{"formula": "In3GaAs3Sb", "sg": "Amm2", "xc": "PBEsol", "unit cell volume [Å³]": 453.9, "number of formula units Z": 2, "volume per atom [Å³]": 28.37}